Simulation summary

| Compound | Symmetry | Theory | Remark | Total magnetic moment [μB per formula unit] |
|---|---|---|---|---|
| FeCo$_2$Ga$_4$ | I4/mmm | BEEF-vdW | doubtful: the run may have ended in a false, metastable or unconverged electronic or spin state | 0.01 |
| Tb$_2$SbSe | Pmmn | r2SCAN+rVV10 | 4f moments left out | 0.00 |